Calculated properties

We ran r2SCAN meta-GGA on Mg₂Zn₃Ga₈ (C2/m) and found that its nearest neighbours (Zn–Ga) is 2.53 Å, its nearest neighbours (Ga–Ga) is 2.56 Å and its nearest neighbours (Mg–Ga) is 2.80 Å.

We ran r²SCAN+rVV10 on BaAgPuTe₃ (Cmcm) and found that its nearest neighbours (Ag–Te) is 2.79 Å, its nearest neighbours (Pu–Te) is 3.13 Å and its nearest neighbours (Ba–Te) is 3.46 Å.

We ran r2SCAN meta-GGA on Ti₃MnNi₂Al₃ (P6̄2m) and found that its nearest neighbours (Ti–Mn) is 2.40 Å, its nearest neighbours (Ti–Ni) is 2.62 Å and its nearest neighbours (Ni–Al) is 2.64 Å.

We ran r²SCAN+rVV10 on C₅H₅F₃N₂O₃ (P2₁/c) and found that its nearest neighbours (H–O) is 0.97 Å, its nearest neighbours (H–N) is 1.03 Å, its nearest neighbours (C–H) is 1.08 Å, its nearest neighbours (C–O) is 1.23 Å, its nearest neighbours (C–F) is 1.33 Å and its nearest neighbours (C–C) is 1.35 Å.

We ran r2SCAN meta-GGA on Zn₂GaCr₃Se₈ (R3̄m) and found that its nearest neighbours (Zn–Se) is 2.45 Å, its nearest neighbours (Cr–Se) is 2.54 Å and its nearest neighbours (Ga–Se) is 2.57 Å.

We ran r²SCAN+rVV10 on Cs₇Co₄Se₈ (C2/c) and found that its nearest neighbours (Co–Se) is 2.32 Å and its nearest neighbours (Cs–Se) is 3.52 Å.

We ran r2SCAN meta-GGA on AuGa (Cmcm) and found that its nearest neighbours (Au–Ga) is 2.60 Å.

When CaLaY2 (P4mm) is calculated with r2SCAN meta-GGA, the nearest neighbours (Y–Y) is 3.53 Å, the nearest neighbours (La–Y) is 3.64 Å and the nearest neighbours (Ca–Ca) is 3.75 Å.

We ran r2SCAN meta-GGA on YFe₆Ge₆ (P6/mmm) and found that its nearest neighbours (Ge–Ge) is 2.51 Å, its nearest neighbours (Fe–Ge) is 2.52 Å and its nearest neighbours (Y–Ge) is 2.83 Å.

We ran r²SCAN+rVV10 on Sr₂CuO₂ICl (I4mm) and found that its nearest neighbours (Cu–O) is 1.99 Å, its nearest neighbours (Sr–O) is 2.56 Å, its nearest neighbours (Cu–Cl) is 2.80 Å and its nearest neighbours (Sr–I) is 3.35 Å.

When AgMn₆(P₃O₁₀)(P₂O₇)₂ (P2₁/m) is calculated with r²SCAN+U, the nearest neighbours (P–O) is 1.50 Å, the nearest neighbours (Mn–O) is 2.08 Å and the nearest neighbours (Ag–O) is 2.41 Å.

When Sc₃Cu₂Si₄ (C2/m) is calculated with r2SCAN meta-GGA, the nearest neighbours (Cu–Si) is 2.31 Å and the nearest neighbours (Sc–Si) is 2.72 Å.